{"formula": "MgSn2Se4 (magnesium tin selenide)", "sg": "C2, no. 5", "xc": "r2SCAN+rVV10 shifted to the HSE06 gap", "refractive index at 589 nm (at 15° from a)": 3.28, "refractive index at 589 nm (along b)": 3.41, "refractive index at 589 nm (at 21° from c)": 3.71}
{"formula": "W4GaGe (tungsten gallium germanide)", "sg": "P4/mmm, no. 123", "xc": "HSE06", "calculated band gap [eV]": 0.0}